DFT results

r²SCAN+U run on MnRb3O3 (P21/c), at 300 K finished: lattice thermal conductivity = 1.0 W/(m K), isotopically pure lattice thermal conductivity = 1.0 W/(m K), lattice thermal conductivity in 100 nm grains = 0.89 W/(m K), lattice thermal diffusivity = 0.58 mm²/s, isochoric heat capacity = 1.80 MJ/(m³ K), heat capacity weighted anharmonic linewidth percent of frequency = 4.4
DFT-r2SCAN run on ordered Si0.5Ge0.125Sn0.375 (Amm2) finished: volume = 25.6 Å³ per atom
Boltzmann equation in r²SCAN run on AlZnP2N5 (Cm), temperature: 300, grain: 20 finished: mean lattice thermal conductivity at 300 K by the Boltzmann equation in r2SCAN = 26.34 W/(m K), lattice thermal conductivity in its worst direction at 300 K by the Boltzmann equation in r2SCAN = 13.98 W/(m K), ratio of the best direction's lattice thermal conductivity to the worst's at 300 K by the Boltzmann equation in r2SCAN = 3.46, mean width of the phonons, as a share of their frequency, at 300 K by the Boltzmann equation in r2SCAN = 1.05 %, share of the lattice thermal conductivity that is tunnelling between modes at 300 K by the Boltzmann equation in r2SCAN = 0.65 %, mean lattice thermal conductivity in r2SCAN at 300 K in grains of 20 nm = 9 W/(m K)
DFT-r2SCAN run on Ba3InB3O9 (R-3), at 300 K finished: frequency below which heat is carried in 100 nm grains (50%) = 48 cm-1, frequency below which heat is carried in 100 nm grains (90%) = 133 cm-1
DFT-r2SCAN run on AuPd2Mo (R3m) finished: volume = 15.7 Å³ per atom
DFT-r2SCAN run on Pd6Fe2Mn (C2/m) finished: mean Bader charge (Mn) = 0.87 e, mean Bader charge (Fe) = 0.75 e, mean Bader charge (Pd) = -0.40 e
r²SCAN+rVV10 run on Co2PtNb4Se12 (C2/m) finished: mean Bader charge (Co) = 0.26 e, mean Bader charge (Pt) = -0.07 e, mean Bader charge (Nb) = 1.61 e, mean Bader charge (Se) = -0.57 e
DFT-r2SCAN run on CoHf3C (Cmcm) finished: mean Bader basin volume (Hf) = 14.8 Å³, mean Bader basin volume (Co) = 21.5 Å³, mean Bader basin volume (C) = 14.0 Å³
DFT-HSE06 run on MgCa4Se5 (R-3m) finished: lattice constant a = 4.134 Å, lattice constant c = 50.67 Å, density = 3.849 g/cm³, mean distance to the nearest neighbour = 2.909 Å
DFT (LDA) run on GaAlY6CN (F-43m) finished: formation energy = -0.83 eV per atom
DFT-r2SCAN run on a-Y0.6Ti0.4O1.7 on a 1L MoS2 substrate (remark: a learned potential made the glass; this method failed its lab check) finished: insulator density = 4.413 g/cm³, insulator's optical permittivity = 4.083
r²SCAN+rVV10 run on In4Se3S2 (C2/m) finished: volume = 24.4 Å³ per atom
DFT-PBEsol run on Rb2HOBr (P21/m), -1% uniaxial strain along [001] finished: energy relative to the unstrained cell = 0.184 meV/atom, uniaxial stress, positive in tension = -0.230 GPa
r²SCAN+rVV10 run on Al2Rb3P3 (P21/m) finished: energy above hull = 0.0 meV/atom, cohesive energy = 3.30 eV/atom, density = 3.11 g/cm³
r²SCAN with HSE06 band edges run on Cd4OS3 (Pmn21), vanadium on the Cd site, site 2a at 0 0.82 0.45 (remark: further charges may be stable) finished: zero phonon line (electron capture at charge +2) = 1.05 eV, mean phonon energy (electron capture at charge +2) = 45 meV, classical barrier to nonradiative capture (electron capture at charge +2) = 0.03 eV
DFT-r2SCAN run on Ga3Zn5La2 (Ibam) finished: mean Bader basin volume (La) = 22.9 Å³, mean Bader basin volume (Zn) = 17.6 Å³, mean Bader basin volume (Ga) = 20.2 Å³
DFT-r2SCAN run on AlScZn3O6 (R3m) finished: largest Pockels coefficient = 0.55 pm/V, largest n3r = 4.14 pm/V, largest n3r over the permittivity along the field = 0.37 pm/V
r²SCAN+rVV10 run on orthorhombic MgB4(100)/hexagonal MoSe2(0001) interface finished: work of separation = 0.468 J/m², shortest distance across = 2.84 Å
r²SCAN+U+rVV10 run on AcMnTlBr6 (P-31c) finished: nearest neighbours (Mn–Br) = 2.71 Å, nearest neighbours (Ac–Br) = 3.04 Å, nearest neighbours (Tl–Br) = 3.26 Å
DFT-r2SCAN run on InLu2S (R-3m) finished: phonon-limited resistivity at 300 K = 34.0 μΩ cm
r²SCAN+D3(BJ) run on SnHfS3Te (Cm), neutral Hf vacancy defect (Vac(Hf)) (5-fold site), 24-atom cell finished: mean outward shift of the defect site's first shell of neighbours = -0.047 Å, largest shift of a host atom = 1.699 Å
HSE06 with spin–orbit coupling run on Al2S3 (aluminium sulfide) (R-3c), n-type conduction finished: highest power factor over relaxation time (300 K) = 5.9 ×10¹⁰ W/(m K² s), highest power factor over relaxation time (600 K) = 24 ×10¹⁰ W/(m K² s), highest power factor over relaxation time (900 K) = 46 ×10¹⁰ W/(m K² s)
DFT-r2SCAN run on NbNaKOF5 (P4/nmm), neutral Na vacancy defect (Vac(Na)), 36-atom cell, from the pure elements finished: formation energy = 7.10 eV
DFT-r2SCAN run on Ni2TmP2 (I4/mmm), neutral Tm vacancy defect (Vac(Tm)), Tm-rich finished: unrelaxed formation energy = 3.76 eV, change of net moment without 4f moments = 0.0 μB